[r²SCAN] Co2YAsN (space group #63): principal EFG component Vzz at the Y site = 6.73 ×10²¹ V/m², EFG asymmetry parameter η at the Y site = 0.23, principal EFG component Vzz at the Co site = 1.19 ×10²¹ V/m², EFG asymmetry parameter η at the Co site = 0.78, magnitude of e²qQ/h at the Co site = 12.1 MHz, highest NQR transition frequency for Co = 2.43 MHz
[r²SCAN with spin–orbit coupling] Ga2Hf (space group #141) (remark: The undoped crystal's own electrons and holes change the coefficient by 10 μV/K or more up to 10²¹ per cm³ at 300 K, up to 10²¹ at 600 K and up to 10²¹ at 900 K, and the second set's often at heavier doping and lower temperature too. Those values hang on the overlap, and on giving electrons and holes the same relaxation time. HSE06 gives these bands no gap): undoped electrical conductivity over relaxation time along the a axis at room temperature = 370 ×10¹⁸ per Ω m s, undoped electrical conductivity over relaxation time along the a axis at 600 K = 370 ×10¹⁸ per Ω m s, undoped electrical conductivity over relaxation time along the a axis at 900 K = 370 ×10¹⁸ per Ω m s, conductivity-to-relaxation-time ratio (undoped, c direction, 300 K) = 240 ×10¹⁸ per Ω m s, conductivity-to-relaxation-time ratio (undoped, c direction, 600 K) = 240 ×10¹⁸ per Ω m s, conductivity-to-relaxation-time ratio (undoped, c direction, 900 K) = 230 ×10¹⁸ per Ω m s
[r²SCAN] Hf2YbSmSi8C3N11 (space group #1): theoretical density = 6.20 g/cm^3, energy above the convex hull of competing phases = 21 meV per atom
[r²SCAN] Au6Cu2Pd3 (space group #2): first-neighbor distance r(Pd–Cu) = 2.71 angstrom, first-neighbor distance r(Cu–Au) = 2.74 angstrom, first-neighbor distance r(Pd–Au) = 2.76 angstrom, NN Au–Au separation = 2.77 angstrom